DFT results

monoclinic Ba2V2Te2O11 (space group P2_1/m, monoclinic) was studied in vdW-DF2, where its unit-cell volume (Z = 2) equals 596.4 Å³.

Co3Rh12Ga (space group Im-3m) was studied in r²SCAN, where its unit-cell volume (32 atoms) equals 427.5 Å³.

Within AM05, orthorhombic Sc2Se3 (space group Pnma, orthorhombic) is found to have a unit-cell volume (Z = 4) of 412.2 Å³.

Within rMS-RPBEl, orthorhombic CsLi2Sb (space group Pmmn, orthorhombic) (remark: doubtful: the cell isn't fully relaxed) is found to have a unit-cell volume (8 atoms) of 272.0 Å³.

Within r²SCAN, Li2Mg3SnP4 (space group P-3m1) is found to have a unit-cell volume (Z = 2) of 406.6 Å³.

Within r²SCAN, orthorhombic U is found to have a unit-cell volume of 78.40 Å³, a number of atoms in the cell of 4 and a volume per atom of 19.60 Å³.

KCuMnS2 (space group Cmme) was studied in r²SCAN, where its unit-cell volume equals 434.8 Å³ and its number of formula units Z equals 4.

Within r2SCAN+D4, HgIBr (space group P213) is found to have a unit-cell volume of 472.6 Å³ and a number of formula units Z of 4.

triclinic Sc2TaNbO8 (space group P1, triclinic) was studied in PBEsol, where its unit-cell volume (12 atoms) equals 129.0 Å³ and its volume per atom equals 10.75 Å³.

In2Ga3AlP6 (space group P3m1) was studied in PET-MAD-S 1.6 (machine-learned potential), where its unit-cell volume (Z = 1) equals 264.8 Å³.

Within PW91, rock salt InAs (space group Fm-3m, cubic) is found to have a unit-cell volume (8 atoms) of 192.3 Å³ and a volume per atom of 24.04 Å³.

Within r2SCAN+U, rhombohedral BiFe(BO3)2 (space group R-3, rhombohedral) is found to have a unit-cell volume (hexagonal axes) of 325.5 Å³, a number of atoms in the cell of 30 and a volume per atom of 10.85 Å³.